Calculated properties

Crystal & Symmetry & Case & Functional & Remark & Result \\
\hline
BaSrCa6 & P-6m2 & - & r2SCAN meta-GGA & - & average Ba Bader charge 0.55 e; average Sr Bader charge 0.93 e; average Ca Bader charge -0.25 e \\
Ca2Rh4GaAs3 & P-4m2 & - & r2SCAN meta-GGA & - & mean energy of the filled arsenic 4s states measured from the Fermi level -12.11 eV; number of electrons in occupied 4p states per As atom 3.7; mean energy of the filled arsenic 4p states measured from the Fermi level -4.39 eV \\
K2TiS3 & C2/c & - & r2SCAN+rVV10 & - & elastic stiffness C11 40.7 GPa; elastic stiffness C12 21.1 GPa; elastic stiffness C13 11.1 GPa; elastic stiffness C22 59.6 GPa; elastic stiffness C23 23.4 GPa; elastic stiffness C33 76.4 GPa \\
PdTiCl6 & I4_122 & - & r2SCAN+U & - & calculated minimum direct energy gap 1.34 eV \\
La2YScSe6 & P21/c & - & r2SCAN+rVV10 & - & distance to the convex hull 15 meV atom⁻¹; cohesive energy 5.55 eV/atom; theoretical density 5.48 g/cm^3 \\
SrSF & Cmce & fluorine vacancy (VF) & HSE06 hybrid DFT & - & charge-state transition level (+1/−1) referenced to the VBM 0.58 eV; charge-state transition level (+1/−1) under the CBM 2.14 eV; charge-state transition level (−1/−2) referenced to the VBM 2.25 eV; charge-state transition level (−1/−2) under the CBM 0.47 eV; charge-state transition level (−2/−3) referenced to the VBM 2.30 eV; charge-state transition level (−2/−3) under the CBM 0.42 eV \\
CrRh2Pd & R-3m & - & r2SCAN meta-GGA & - & Curie-Weiss temperature θ_CW -1270 K \\
IrPd5 & P-6m2 & - & r2SCAN meta-GGA & - & interband part of Im ε(ω) at a photon energy of 0.5 eV 129; interband part of Im ε(ω) at a photon energy of 0.75 eV 81; interband part of Im ε(ω) at a photon energy of 1 eV 47; interband part of Im ε(ω) at a photon energy of 1.25 eV 35; interband part of Im ε(ω) at a photon energy of 1.5 eV 27; interband part of Im ε(ω) at a photon energy of 2 eV 21 \\
cordylite (NaBaCe2(CO3)4F) & - & - & r2SCAN+U & - & bulk modulus 84 GPa \\
cubic LaAlO3 (110) on a BAs (110) substrate & - & - & r2SCAN+rVV10 & - & work of interfacial separation 1.37 J m-2; shortest interatomic distance across the interface 1.43 Å; interfacial dipole shift -1.80 eV \\
InNb3S6 & P6_3/mcm & - & r2SCAN meta-GGA & - & volume 20.0 Å3/atom \\
Tl3CdBr6 & P21/c & - & r2SCAN+rVV10 & - & calculated band gap including spin-orbit coupling 0.00 eV \\
Sr6N3Br2F & P-3m1 & - & r2SCAN shifted to the HSE06 gap & - & zero-frequency electronic refractive index 2.10; electronic contribution to the dielectric constant 4.41; n at 589 nm 2.23; birefringence Δn at long wavelengths 0.028; birefringence at 589 nm 0.024; Abbe number 9.1 \\
TbB2 & P6/mmm & - & r2SCAN meta-GGA & - & ⟨ε_2^inter⟩ (800–2500 nm) 2.2 \\
Ca2Pt4InSb3 & P-4m2 & - & r2SCAN meta-GGA & - & average Ca Bader charge 1.47 e; average Pt Bader charge -1.14 e; average In Bader charge 0.63 e; average Sb Bader charge 0.33 e \\
Li4Cr3Sn5O16 & Cm & - & r2SCAN+U & - & electronic density of states at the Fermi level N(E_F) 0.022 per eV per atom \\
KCu2NbS4 & Ama2 & - & r2SCAN + spin-orbit coupling & - & undoped conductivity σ along lattice vector a divided by scattering time τ at 900 K 0.00014 ×10¹⁸ per Ω m s; undoped electrical conductivity over relaxation time along the b axis at 900 K 8.3e-06 ×10¹⁸ per Ω m s; intrinsic c-axis conductivity normalised by the relaxation time τ at 900 K 7.9e-05 ×10¹⁸ per Ω m s \\
Sc4IrCu3 & P4/mmm & - & HSE06 hybrid DFT & - & mean density of states in a window of roughly ±0.2 eV centred on E_F 0.546 states/eV per atom; shear modulus (VRH average) 52.61 GPa; polycrystalline Young's modulus (Hill) 135.2 GPa; elastic stiffness coefficient c11 187.0 GPa; elastic stiffness coefficient c12 54.04 GPa; elastic stiffness coefficient c13 79.68 GPa \\
C18H16BrNO4 & P21 & - & r2SCAN+rVV10 & - & number of electrons in occupied 2p states per C atom 2.7; carbon 2p band centre (filled states only, valence band top at zero) -4.83 eV; number of electrons in occupied 1s states per H atom 0.7; hydrogen 1s band centre (filled states only, valence band top at zero) -5.46 eV; number of electrons in occupied 2p states per O atom 4.5; oxygen 2p band centre (filled states only, valence band top at zero) -3.89 eV \\
Ca3Ga2As4 & C2/c & - & r2SCAN meta-GGA & - & distance to the convex hull 11 meV atom⁻¹; cohesive energy 3.63 eV/atom; theoretical density 4.25 g/cm^3 \\
CaAgInF6 & P42nm & electrons & r2SCAN + spin-orbit coupling & - & (PF/τ)_max (300 K) 3.1 ×10¹⁰ W/(m K² s); (PF/τ)_max (600 K) 8.9 ×10¹⁰ W/(m K² s); (PF/τ)_max (900 K) 16 ×10¹⁰ W/(m K² s) \\
V2WO8 & Cm & - & r2SCAN meta-GGA & - & powder SHG coefficient 5.75 pm/V; largest second-harmonic generation d coefficient for all-parallel polarisations 9.03 pm/V; Miller's delta 0.069 pm/V \\
MoAs2S & C2/m & - & r2SCAN meta-GGA & - & intraband plasma frequency 3.21 eV; r.m.s. Fermi speed 6.56 ×10⁵ m/s; ρλ 33.9 ×10⁻¹⁶ Ω m²; lowest free-carrier plasma energy 0.79 eV; maximum plasma frequency 5.25 eV; figure of merit ρλ along the optimal transport axis 13.3 ×10⁻¹⁶ Ω m² \\
AgMg2GaS4 & I-42m & gallium vacancy (VGa) & r2SCAN with HSE06 band edges & further charges may be stable & number of unpaired electrons in the -3 charge state 0.00 \\